Calculated properties

Calculations on ordered ZnYCuAs1.5P0.5 [Cm] (+1% biaxial strain in the (001) plane) with DFT (PBEsol) yield a volume of 18.6 Å3/atom. Calculations on Ta2Mo2C3 [C2/m] with r2SCAN meta-GGA yield an ε_2^inter(3 eV) of 18 and an ε_2^inter(5 eV) of 12.